1. Cr1 Ir5 Ti6 in Cmmm: r2SCAN second-order elastic constant C44 93.1 GPa, second-order elastic constant C55 93.5 GPa, second-order elastic constant C66 121 GPa